First-principles data

| crystal | space group | functional | result |
|---|---|---|---|
| Ti2OBr6 | Pa-3, No. 205 | HSE06 | conventional cell volume (Z = 4) 1871 Å³; volume per atom 51.97 Å³ |
| AuBF4 | Ccc2, No. 37 | r²SCAN | unit-cell volume (Z = 4) 400.8 Å³ |
| orthorhombic iron diselenide | - | LDA | cell volume V 93.62 Å³; number of atoms in the cell 6; volume per atom 15.60 Å³ |
| Al5P3O3 | Pmm2 | HSE06 | cell volume 196.3 Å³; number of atoms in the cell 11 |
| RbWCl4 | P4/mmm | r2SCAN+U+rVV10 | unit cell volume (Z = 1) 189.8 Å³ |
| LaCuO2 | Pmma, No. 51 | r²SCAN | cell volume V (8 atoms) 129.6 Å³ |
| titanium ditelluride | I4/mmm, No. 139 | r2SCAN+rVV10 | unit-cell volume (12 atoms) 304.8 Å³ |
| K3Ce2ThSe6 | C2/m, No. 12 | r2SCAN+rVV10 | conventional cell volume (24 atoms) 739.2 Å³; volume per atom 30.80 Å³ |